Computed values

| Compound | Symmetry | Method | Remark | Bulk modulus [GPa] |
|---|---|---|---|---|
| Lu2CN2O2 | P63/mmc | MACE-MPA-0 (machine-learned potential) | doubtful: the cell is unstable against strain in DFT | 148 |
| La-Zn-In compound La2ZnIn8 | P4/mmm | r2SCAN | - | 54 |
| nickel titanium germanide (Ni2TiGe) | P6_3/mmc | r2SCAN | - | 186 |
| Nb-W compound NbW8 | I4/mmm | r2SCAN | - | 302 |
| Sc-Hf-Zn compound ScHfZn6 | Amm2 | r2SCAN | - | 101 |
| La-In compound LaIn3 | Pm-3m | r2SCAN | - | 55 |
| Tb3PSe2 | Immm | r2SCAN | - | 86 |
| indium aluminum arsenide (In5AlAs6) | R3 | SevenNet-0 (machine-learned potential) | - | 46 |